crystal, symmetry, system, theory, remark, result
Mg2TeSe, Cm, "interstitial Mg, in the growth that favours it most", r2SCAN+rVV10 with HSE06 band edges, further charges may be stable, formation energy at the VBM for charge state +2 -2.26 eV
CsRbSiO3, C2/m, -, DFT (r2SCAN), -, electron effective mass 0.42 m_e